DFT results

tetragonal copper mercury lead telluride Cu2HgPbTe4 in I-42m by PBEsol => cell volume V 484.3 Å³, number of atoms in the cell 16
SnGe9 in Imm2 by LDA => unit-cell volume (20 atoms) 473.4 Å³